First-principles data

compound  symmetry  method  result
CsPdH  Cmcm  r2SCAN+rVV10  hole mass (along c) 0.57 m_e
Bi2TeO5(100) (Aem2)/tungsten disulfide (0001) (P6_3/mmc)  -  r2SCAN+rVV10  work of separation 0.351 J/m²; shortest distance across 3.21 Å; interface dipole 0.0384 eV